Within mBJ, orthorhombic AsCdPSi (space group I212121) (1:1 superlattice) is found to have a harmonic average of the effective mass of holes over crystal directions of 0.331 mₑ.
orthorhombic As2Ga3In2Sb3 (space group Imm2) was studied in AK13, where its harmonic average of the effective mass of holes over crystal directions equals 0.074 mₑ.
Within r²SCAN, rhombohedral Ba4O12RuSn2Zr (space group R-3m) is found to have a harmonic average of the effective mass of holes over crystal directions of 4.288 mₑ and a highest spin moment of any atom of 1.481 Bohr magnetons.
cubic AsLi2Rb (space group Fm-3m) was studied in r²SCAN, where its harmonic average of the effective mass of holes over crystal directions equals 0.308 mₑ.
Within MGGAC, Cd3ZnSe3Te (space group Cm) is found to have a harmonic average of the effective mass of holes over crystal directions of 0.413 mₑ.
monoclinic C4H4O2 (space group P21) was studied in mTASK (remark: doubtful), where its harmonic average of the effective mass of holes over crystal directions equals 3.111 mₑ.
Within HSEsol, Mg2YSbO6 (space group R3) (+2.4% shear strain between [0001] and [1-100]) (remark: doubtful) is found to have a harmonic average of the effective mass of holes over crystal directions of 3.292 mₑ.
Within r2SCAN+D3(BJ), triclinic InSe3 (space group P1) (remark: doubtful) is found to have a harmonic average of the effective mass of holes over crystal directions of 0.940 mₑ.
monoclinic O5SnW (space group C2) (ε_[010] = +1%, uniaxial) was studied in r²SCAN, where its harmonic average of the effective mass of holes over crystal directions equals 3.122 mₑ, its strain energy equals 0.455 meV/atom and its tension-positive uniaxial stress equals 1.474 GPa.
orthorhombic As5Ga4In2P (space group Pmm2) was studied in TASK, where its harmonic average of the effective mass of holes over crystal directions equals 0.163 mₑ.
LiNbO2 (space group P63/mmc) (-3% uniaxial strain along [1-100]) was studied in GGA-PBEsol, where its harmonic average of the effective mass of holes over crystal directions equals 0.680 mₑ, its strain energy equals 11.82 meV/atom and its tension-positive uniaxial stress equals -13.22 GPa.
Within AM05, 3C-carborundum (space group F-43m) is found to have a harmonic average of the effective mass of holes over crystal directions of 0.493 mₑ. Experimentally, it has a hole mass of 0.45 m_e (3C).
A nanosheet of orthorhombic BiSbTe3 (space group Pmn21) (2L) was studied in rVV10, where its harmonic average of the effective mass of holes over crystal directions equals 0.475 mₑ.
monoclinic Ga2S3Te2 (space group C2/m) was studied in MGGAC (remark: doubtful), where its harmonic average of the effective mass of holes over crystal directions equals 0.288 mₑ.
tetragonal Pt2SbTi2Tl (space group I-42d) was studied in LDA, where its harmonic average of the effective mass of holes over crystal directions equals 0.723 mₑ.
Within LDA, CdI2-type silicon(IV) sulfide (space group P-3m1) is found to have a harmonic average of the effective mass of holes over crystal directions of 0.469 mₑ.